First-principles data

Calculations on Nb<sub>3</sub>Pd in Pm-3n with r2SCAN yield a volumetric mass density of 9.23 g cm⁻³, a formation energy ΔE<sub>cp</sub> relative to the most competing phases of 23 meV/atom, an atomisation energy per atom of 6.01 eV/atom and a DOS at the Fermi level of 1.04 per eV per atom. Calculations on VN<sub>2</sub> in I4/mcm with r2SCAN yield a volumetric mass density of 5.76 g cm⁻³, a formation energy ΔE<sub>cp</sub> relative to the most competing phases of 426 meV/atom, an atomisation energy per atom of 5.23 eV/atom and a DOS at the Fermi level of 0.13 per eV per atom. Calculations on Sc<sub>2</sub>Pd<sub>2</sub>Pb in P4/mbm with r2SCAN yield a volumetric mass density of 8.70 g cm⁻³, an atomisation energy per atom of 4.62 eV/atom and a DOS at the Fermi level of 0.54 per eV per atom. Calculations on RhPtSi in Pnma with r2SCAN yield a volumetric mass density of 13.00 g cm⁻³, an atomisation energy per atom of 6.00 eV/atom and a DOS at the Fermi level of 0.59 per eV per atom. Calculations on BaBiO(BO<sub>3</sub>) in C2/m with r2SCAN yield a volumetric mass density of 6.40 g cm⁻³, a formation energy ΔE<sub>cp</sub> relative to the most competing phases of 15 meV/atom and an atomisation energy per atom of 5.51 eV/atom. Calculations on inverse tetragonal Heusler Mn<sub>2</sub>PtSn with PBE yield a volumetric mass density of 11.13 g cm⁻³, a formation energy ΔE<sub>cp</sub> relative to the most competing phases of 148 meV/atom, an atomisation energy per atom of 4.27 eV/atom and a DOS at the Fermi level of 0.48 per eV per atom. With r²SCAN+rVV10, we obtain for PbGeTe<sub>2</sub> in R3m a volumetric mass density of 7.25 g cm⁻³ and an atomisation energy per atom of 3.26 eV/atom. With r2SCAN, we obtain for Ta<sub>3</sub>Co<sub>2</sub>Si<sub>2</sub>P in Cmcm a volumetric mass density of 11.62 g cm⁻³, a formation energy ΔE<sub>cp</sub> relative to the most competing phases of 84 meV/atom, an atomisation energy per atom of 6.44 eV/atom and a DOS at the Fermi level of 0.29 per eV per atom. Measurements on FeOF (rutile, P42/mnm) find a density of 4.55 g/cm³ (single crystal, X-ray density, X-ray cell). With r²SCAN+U, we obtain for iron oxyfluoride in C2 a volumetric mass density of 4.09 g cm⁻³ and a formation energy ΔE<sub>cp</sub> relative to the most competing phases of 76 meV/atom. With r²SCAN+rVV10, we obtain for ScIBr in P-1 a volumetric mass density of 4.61 g cm⁻³, a formation energy ΔE<sub>cp</sub> relative to the most competing phases of 6 meV/atom and an atomisation energy per atom of 3.92 eV/atom. Calculations on Rb2LuInF6 in Fm-3m with r²SCAN+rVV10 yield a volumetric mass density of 4.72 g cm⁻³, a formation energy ΔE<sub>cp</sub> relative to the most competing phases of 139 meV/atom and an atomisation energy per atom of 4.68 eV/atom. Calculations on CsAgI2 in Cmcm with r²SCAN+rVV10 yield a volumetric mass density of 5.16 g cm⁻³, a formation energy ΔE<sub>cp</sub> relative to the most competing phases of 7 meV/atom and an atomisation energy per atom of 2.75 eV/atom. Calculations on TlNiBr<sub>3</sub> in P6<sub>3</sub>/mmc with r²SCAN+rVV10 yield a volumetric mass density of 6.35 g cm⁻³, a formation energy ΔE<sub>cp</sub> relative to the most competing phases of 34 meV/atom and an atomisation energy per atom of 3.11 eV/atom. Calculations on TiCuAl<sub>4</sub> in I4/mmm with r2SCAN yield a volumetric mass density of 3.287 g cm⁻³, an average nearest-neighbor distance of 2.634 Å, an a-axis lattice constant of 6.367 Å, a length of lattice vector c of 5.467 Å and a mean Ti-site bond distance (CN = 10) of 2.654 Å. With r2SCAN, we obtain for Ca2LuTaO6 in P21/c a volumetric mass density of 6.91 g cm⁻³, a formation energy ΔE<sub>cp</sub> relative to the most competing phases of -11 meV/atom and an atomisation energy per atom of 6.83 eV/atom. Measurements on IrTe2 (P-3m1) find a density of 10.3 g/cm³ (X-ray density). With PBE, we obtain for trigonal iridium ditelluride a volumetric mass density of 9.76 g cm⁻³, a formation energy ΔE<sub>cp</sub> relative to the most competing phases of 30 meV/atom, an atomisation energy per atom of 4.30 eV/atom and a DOS at the Fermi level of 0.65 per eV per atom.